{"formula": "Ca4MnSe5", "sg": "I-4", "xc": "r²SCAN+rVV10, for one domain at 0 K", "magnitude of the longitudinal piezoelectric coefficient d33 along c [pC/N]": 0.0}